DFT results

PET-OMat-S (machine-learned potential) predicts that Lu₃TeS₂ in P-3m1, no. 164 has a cell volume of 132.2 Å³ and a number of atoms in the cell of 6. DFT-r2SCAN gives La₂Rh₄Ge₃Bi in P-4m2, no. 115 a unit cell volume (Z = 1) of 197.7 Å³ and a volume per atom of 19.77 Å³. PET-MAD-S 1.6+D3(BJ) (machine-learned potential) gives HfPtS₄ in P2/m, no. 10 a conventional cell volume (Z = 1) of 123.2 Å³. DFT-PBEsol gives Sr₄IrPd in C2/c, no. 15 a unit cell volume of 746.7 Å³, a number of atoms in the cell of 24 and a volume per atom of 31.11 Å³. PET-OMat-S (machine-learned potential) predicts that Li₂HfMoO₆ in R3, no. 146 has a unit cell volume (hexagonal axes) of 347.0 Å³ and a number of formula units Z of 3. DFT (LDA) gives PtAu in P4/mmm, no. 123 a unit cell volume of 31.42 Å³ and a number of atoms in the cell of 2. r2SCAN+rVV10 gives tin disulfide (SnS₂) in R-3m, no. 166 a volume of the conventional unit cell (hexagonal axes, 27 atoms) of 623.4 Å³ and a volume per atom of 23.09 Å³. DFT-r2SCAN predicts that cubic boron antimonide has a cell volume (Z = 4) of 144.7 Å³. HSE12 predicts that TiHfZn₄ in F-43m, no. 216 has a volume of the conventional unit cell (24 atoms) of 381.6 Å³. DFT-PBE gives Sc2NiSi in P21/m a unit cell volume of 141.1 Å³ and a number of atoms in the cell of 8. PET-OMat-S (machine-learned potential) gives Ba3SrCa4Sb4 in Amm2 a unit cell volume of 900.0 Å³, a number of atoms in the cell of 24 and a volume per atom of 37.50 Å³. DFT-PBEsol predicts that NiSi in Pmmn has a volume of the conventional unit cell of 45.23 Å³ and a number of atoms in the cell of 4. DFT-r2SCAN predicts that CaLa2SbN in P4/mmm has a cell volume of 126.1 Å³, a number of formula units Z of 1 and a volume per atom of 25.21 Å³. DFT-r2SCAN predicts that Ni₁₂Si in Im-3, no. 204 has a unit cell volume of 280.5 Å³ and a number of formula units Z of 2. DFT-r2SCAN predicts that AlIn3BP5 in Cm has a volume of the unit cell (20 atoms) of 426.3 Å³. MACE-MPA-0 (machine-learned potential) gives Sc₂ZrCo₃ in P4/mmm, no. 123 a volume of the conventional unit cell of 93.96 Å³ and a number of formula units Z of 1. DFT-PBEsol predicts that CoCuAg8 in Cmmm (remark: not the ground state) has a volume of the unit cell (20 atoms) of 311.0 Å³ and a volume per atom of 15.55 Å³. vdW-DF3-opt2 gives KBO2 in R-3c a unit-cell volume (hexagonal axes) of 1002 Å³ and a number of atoms in the cell of 72. DFT-r2SCAN gives Ti2RuBe in Fm-3m a unit cell volume (Z = 4) of 221.4 Å³. SevenNet-l3i5+D3(BJ) (machine-learned potential) predicts that Zn₂Hg₂S₃Se in Pmm2, no. 25 has a cell volume (8 atoms) of 186.3 Å³. mBEEF gives K₂Ca₂I₅Br in Amm2, no. 38 a cell volume of 816.6 Å³ and a number of formula units Z of 2. DFT-r2SCAN gives K₃Na₃Bi₂ in P3m1, no. 156 a unit cell volume of 299.6 Å³ and a number of formula units Z of 1. DFT-PBEsol predicts that Sr₆SnGeO₂ in Fm-3m, no. 225 has a unit-cell volume (40 atoms) of 1034 Å³ and a volume per atom of 25.85 Å³. PET-MAD-S 1.6 (machine-learned potential) gives RbLiZrF₆ in P312, no. 149 a unit cell volume (Z = 1) of 153.9 Å³ and a volume per atom of 17.10 Å³. DFT-r2SCAN gives Sc₃Mg₂Pd₃ in P4/mmm, no. 123 a volume of the conventional unit cell of 149.7 Å³, a number of formula units Z of 1 and a volume per atom of 18.71 Å³. PET-MAD-S 1.6 (machine-learned potential) predicts that Sc₅Y₂N₇ in R-3m, no. 166 has a cell volume (hexagonal axes) of 513.3 Å³ and a number of formula units Z of 3. DFT-PBEsol predicts that W2NbCN2 in P3m1 has a unit cell volume (Z = 1) of 62.19 Å³. DFT-PBEsol predicts that Lu₂Fe₂O₃Se₂ in I4/mmm, no. 139 has a volume of the unit cell (Z = 2) of 262.7 Å³. DFT-r2SCAN gives ZnGaAlS3O in P1 a cell volume V (Z = 1) of 131.1 Å³ and a volume per atom of 18.73 Å³. DFT-PBEsol predicts that BaCuNiF₆ in C2, no. 5 has a unit cell volume of 270.4 Å³ and a number of formula units Z of 2. HISS predicts that Mg₄LaAg in P4/mmm, no. 123 has a unit cell volume (6 atoms) of 145.0 Å³ and a volume per atom of 24.17 Å³. DFT-HSE06 predicts that Ba₃Zn₂Sc₂As₂O₅ in I4/mmm, no. 139 has a cell volume of 499.0 Å³, a number of formula units Z of 2 and a volume per atom of 17.82 Å³.